Calculated properties

crystal; space group; theory; result
TiNiBaO4; No. 1; r²SCAN+U; "volume of the conventional unit cell 846.3 Å³; number of formula units Z 10; volume per atom 12.09 Å³"
Ga5Ge2; No. 12; r2SCAN meta-GGA; "unit cell volume (Z = 4) 653.0 Å³; volume per atom 23.32 Å³"
Al2In2P3As; No. 160; r2SCAN meta-GGA; "unit cell volume (hexagonal axes) 567.1 Å³; number of formula units Z 3"
HgNb2Ti4B10O2; No. 187; r2SCAN meta-GGA; unit-cell volume (Z = 1) 191.9 Å³
Mg2CdCl6; C2/m; HSE06+D3; "unit cell volume (18 atoms) 428.9 Å³; volume per atom 23.83 Å³"
NiRuNb2; No. 123; r²SCAN+rVV10; "unit cell volume (4 atoms) 59.04 Å³; volume per atom 14.76 Å³"
B2 nickel monoaluminide; -; EAM (force field); unit cell volume (2 atoms) 26.65 Å³
IrTi5; No. 123; DFT (PBEsol); "unit cell volume (6 atoms) 95.21 Å³; volume per atom 15.87 Å³"
Cs2Ga2Sb2O7; P-3m1; r2SCAN meta-GGA; "unit cell volume 267.5 Å³; number of atoms in the cell 13; volume per atom 20.58 Å³"
ZnAg2GeTeS3; No. 8; r²SCAN+rVV10; "volume of the conventional unit cell 367.5 Å³; number of atoms in the cell 16; volume per atom 22.97 Å³"
Cd3HgTe4; No. 38; HSE06 hybrid DFT; "conventional cell volume 565.6 Å³; number of formula units Z 2"
Sn2Si3; No. 44; SOGGA11; "volume of the conventional unit cell 507.3 Å³; number of formula units Z 4"